{"formula": "Ag2 B2 Hf1 O6", "sg": "C2/m, #12", "case": "hole carriers", "xc": "HSE06 + SOC", "Seebeck coefficient at 300 K (doping 1e+18 per cm³) [μV/K]": 652, "Seebeck coefficient at 300 K (doping 1e+19 per cm³) [μV/K]": 454, "Seebeck coefficient at 300 K (doping 1e+20 per cm³) [μV/K]": 260, "Seebeck coefficient at 300 K (doping 1e+21 per cm³) [μV/K]": 95}